Computed values

According to r²SCAN+U, HfCoSr4O8 [Cmmm] has a largest spin moment within a sphere of 1.00 μB.
At the r2SCAN level, Al9Mn3Ge [P6_3/mmc] shows a largest spin moment within a sphere of 2.27 μB and a best other order less best altermagnet of -86 meV per magnetic atom.